DFT results

Task: estimate the r2SCAN result for monoclinic CsKSc8Zr6N16 in P2/m, no. 10.
Answer: volume of the unit cell 409.0 Å³ and number of formula units Z 1

Task: estimate the PBEsol result for tetragonal WRuN in P4/nmm, no. 129.
Answer: volume of the conventional unit cell 68.08 Å³ and number of atoms in the cell 6

Q: What does r2SCAN+rVV10 give for ZnScInSe4 in C2/c?
A: The unit cell volume is 1434 Å³ and the number of atoms in the cell is 56.

Q: What does r2SCAN give for Pd5CuAl4 in P4/mmm?
A: The cell volume V (Z = 1) is 139.7 Å³.

Task: estimate the N12 result for AuBiS2 in R-3m.
Answer: unit cell volume (hexagonal axes) 339.6 Å³ and number of atoms in the cell 12

Q: What does SevenNet-l3i5 (machine-learned potential) give for monoclinic PtPdSi in C2/m, no. 12 (remark: doubtful)?
A: The cell volume V (Z = 4) is 189.0 Å³.

Q: What does MACE-MPA-0 (machine-learned potential) give for TaW4 in I4/m?
A: The unit-cell volume (Z = 2) is 164.2 Å³.

Task: estimate the PBEsol result for orthorhombic TiSn3O8 in C222, no. 21.
Answer: unit cell volume 317.8 Å³, number of formula units Z 2 and volume per atom 13.24 Å³

Q: What does r2SCAN+rVV10 give for monoclinic ZrMoI7 in Cm, no. 8?
A: The unit cell volume (36 atoms) is 1419 Å³.

Q: What does PBEsol give for Sn in Fm-3m?
A: The unit cell volume (4 atoms) is 105.4 Å³ and the volume per atom is 26.35 Å³.

Q: What does r2SCAN+rVV10 give for Na2Li2Ru7Ga2Al6 in Cmcm?
A: The volume of the conventional unit cell is 2476 Å³ and the number of atoms in the cell is 152.

Task: estimate the r2SCAN+rVV10 result for orthorhombic La4Pt3Te in Cmcm, no. 63.
Answer: unit-cell volume 869.8 Å³ and number of atoms in the cell 32

Q: What does HSE06 give for La7IrO12 in R-3?
A: The unit cell volume (hexagonal axes, 60 atoms) is 993.0 Å³.

Task: estimate the r2SCAN result for ScNbO4 in I41/a.
Answer: volume of the unit cell (Z = 4) 262.2 Å³

Q: What does SevenNet-l3i5 (machine-learned potential) give for cubic SrS in Pm-3m, no. 221?
A: The conventional cell volume is 49.29 Å³ and the number of formula units Z is 1.

Task: estimate the HSEsol result for monoclinic AlNb2Mo3 in P2/m, no. 10.
Answer: unit cell volume 94.47 Å³ and number of formula units Z 1

Task: estimate the r2SCAN+rVV10 result for orthorhombic KYMgSe3 in Cmcm, no. 63.
Answer: conventional cell volume (Z = 4) 673.7 Å³

Q: What does PET-OMat-S (machine-learned potential) give for trigonal ordered Sc0.5Ga0.5N in P3m1, no. 156?
A: The unit-cell volume is 52.91 Å³ and the number of atoms in the cell is 4.

Q: What does HSE06 give for B2 YAg?
A: The unit cell volume (Z = 1) is 48.48 Å³.

Task: estimate the PBE+D3(BJ) result for rhombohedral ordered In0.6Ga0.4P0.2As0.8 in R3m, no. 160.
Answer: unit cell volume (hexagonal axes) 778.8 Å³ and number of atoms in the cell 30

Q: What does PBE give for Sc2GaAl in Cmmm?
A: The conventional cell volume is 153.1 Å³, the number of formula units Z is 2 and the volume per atom is 19.14 Å³.

Task: estimate the SevenNet-l3i5 (machine-learned potential) result for orthorhombic CoAg5 in Cmmm, no. 65 (remark: not the ground state).
Answer: volume of the unit cell (12 atoms) 203.7 Å³

Task: estimate the PBEsol result for tetragonal Ba2MnWO6 in I4/mmm, no. 139 (remark: not the ground state).
Answer: volume of the unit cell (20 atoms) 269.8 Å³

Task: estimate the MACE-MPA-0 (machine-learned potential) result for orthorhombic HgBe2ZnS2Se2 in Cmm2, no. 35.
Answer: cell volume 323.9 Å³, number of formula units Z 2 and volume per atom 20.24 Å³